First-principles data

formula & symmetry & method & tin 5p band centre (filled states only, Fermi level at zero) [eV] & number of 4s electrons per arsenic atom in filled states & arsenic 4s band centre (filled states only, Fermi level at zero) [eV] & number of 4p electrons per arsenic atom in filled states & arsenic 4p band centre (filled states only, Fermi level at zero) [eV] & number of 4p electrons per selenium atom in filled states \\
\hline
La$_{6}$SnAs$_{2}$Se$_{3}$ & C2/m, monoclinic & r2SCAN+rVV10 & -1.25 & 1.5 & -10.50 & 3.8 & -2.52 & 4.5 \\